Simulation summary

With r²SCAN, we obtain for rutile TiO2 (No. 136) a magnetic moment per formula unit of 0.00 μB.

With r²SCAN, we obtain for Rb2ScNpO6 (No. 225) a magnetic moment of 0.00 μB per formula unit.

Calculations on V2Mo2O11 (No. 2) with r2SCAN+rVV10 yield a net moment of 0.00 μB per formula unit.

Calculations on NaPd3InSn (No. 156) with r²SCAN yield a net moment per formula unit of 0.00 μB.

Calculations on CdEr3N (No. 221) with HSE (remark: another spin order may be lower) yield a magnetic moment per formula unit of 9.12 μB.

Calculations on FeCo2Ir2ZnGa2 (P4mm) with GGA-PBEsol (remark: another spin order may be lower) yield a total magnetic moment per formula unit of 4.77 μB.

With PBE+U, we obtain for Sr4Fe6WO16 (No. 42) a net moment of 0.00 μB per formula unit.

With r2SCAN+U+rVV10, we obtain for FeI2F2 (No. 65) a net magnetic moment per formula unit of 0.00 μB.

Calculations on VTcF6 (R-3) with r2SCAN+U+rVV10 yield a net moment of 0.00 μB per formula unit.

With r²SCAN, we obtain for Ta4Nb2Fe7 (No. 166) a total spin moment of 0.00 μB per formula unit.

With r²SCAN, we obtain for HfMo3O8 (P63mc) a net moment of 0.00 μB/formula unit.

With r²SCAN, we obtain for tetragonal CsPb2Cl5 a magnetic moment of 0.00 μB/formula unit.

With GGA-PBEsol, we obtain for γ-FeSi2 (remark: doubtful) a magnetic moment of 0.19 μB/formula unit.

Calculations on CsCr3S3 (No. 176) with r²SCAN yield a magnetic moment per formula unit of 0.00 μB.

With GGA-PBE, we obtain for Al(CN2)(NH2) (No. 46) a total magnetic moment of 0.00 μB/formula unit.

With MS2, we obtain for HfFeBC (No. 129) (remark: not the ground state) a total spin moment of 1.28 μB per formula unit.